Task: estimate the DFT-r2SCAN result for AlScMg2 [No. 123].
Answer: density ρ 2.438 g cm⁻³, mean nearest-neighbour (NN) spacing 2.999 angstrom, a 4.241 angstrom, c 4.565 angstrom and average of the 12 shortest interatomic distances from the Al site 3.077 angstrom